crystal & space group & functional & result \\
\hline
triclinic Ba4Ti11O26 & P1 & r²SCAN & electronic contribution to the dielectric constant 4.89; ε_0 − ε_∞ 34.5; RI 2.21; linear birefringence 0.150; normal-incidence reflectance below the band gap 0.142; electronic contribution to the polarizability 72.0 Å³ per formula unit \\
monoclinic Ca2MoO5 & C2 & r²SCAN & Raman shift of the strongest line 818 cm^-1; integrated intensity of the strongest Raman line as a percentage of the total 30; scattering efficiency of the strongest Raman line 180 ×10⁻⁹ per cm per sr; Raman scattering efficiency integrated over the whole spectrum 600 ×10⁻⁹ per cm per sr; average ion-clamped dielectric constant 3.54 \\